First-principles data

C₁₀H₂N₄O₈Pb₃ in C2/c
functional: r2SCAN+rVV10
average Bader volume of Pb: 24.0 Å³
average Bader volume of C: 7.0 Å³
average Bader volume of O: 15.4 Å³
average Bader volume of N: 13.9 Å³
average Bader volume of H: 6.9 Å³

MgNiRuIn in F-43m
functional: r²SCAN
bulk modulus B: 141 GPa